First-principles data

Calculations on barium calcium tin oxide (BaCaSn2O6) [No. 6] with DFT-LDA yield a volume of the conventional unit cell of 133.6 Å³ and a number of atoms in the cell of 10.
With r²SCAN, we obtain for nickel gallium antimonide (Ni8Ga2Sb) [No. 12] a volume of the conventional unit cell (22 atoms) of 258.5 Å³.
With BEEF-vdW, we obtain for ScAgLiAl [F-43m] a volume of the conventional unit cell (Z = 4) of 276.3 Å³ and a volume per atom of 17.27 Å³.
With r²SCAN, we obtain for intermetallic Ti8CoGa2 [No. 71] a volume of the conventional unit cell of 355.5 Å³ and a number of formula units Z of 2.
With r²SCAN, we obtain for NaCa5GeAsO2 [No. 51] a volume of the conventional unit cell (Z = 2) of 402.6 Å³ and a volume per atom of 20.13 Å³.
With r2SCAN+rVV10, we obtain for C12H24Al2F12N24Zn3 [No. 148] a volume of the conventional unit cell (hexagonal axes, 231 atoms) of 2326 Å³ and a volume per atom of 10.07 Å³.
With r²SCAN, we obtain for AgUS3 [R-3] a volume of the conventional unit cell (hexagonal axes, Z = 6) of 713.4 Å³.
Calculations on manganese rhodium aluminum silicide (Mn4Rh8AlSi3) [No. 221] with GGA-PBEsol yield a volume of the conventional unit cell of 208.0 Å³ and a number of atoms in the cell of 16.
With GGA-PBEsol, we obtain for KSbO2 [No. 166] a volume of the conventional unit cell (hexagonal axes, Z = 3) of 196.3 Å³.
With rVV10, we obtain for W2HfS5Te [No. 156] a volume of the conventional unit cell of 188.7 Å³ and a number of atoms in the cell of 9.
With r2SCAN+rVV10, we obtain for Tl8Al4Si2Te3Se11 [P1] a volume of the conventional unit cell of 831.3 Å³, a number of atoms in the cell of 28 and a volume per atom of 29.69 Å³.
Calculations on intermetallic K2TlBi [No. 225] with r²SCAN yield a volume of the conventional unit cell of 585.3 Å³ and a number of formula units Z of 4.
With GGA-PBE, we obtain for TaSbO5 [No. 107] a volume of the conventional unit cell of 265.1 Å³ and a number of atoms in the cell of 14.
Calculations on intermetallic ZrCuAg [No. 129] with DFT-LDA yield a volume of the conventional unit cell (6 atoms) of 97.96 Å³ and a volume per atom of 16.33 Å³.
With GGA-PBEsol, we obtain for Ba3O [Cmme] a volume of the conventional unit cell (16 atoms) of 820.1 Å³ and a volume per atom of 51.26 Å³.
With GGA-PBEsol, we obtain for BaAg2HfTeS2Se [No. 1] a volume of the conventional unit cell of 213.4 Å³ and a number of atoms in the cell of 8.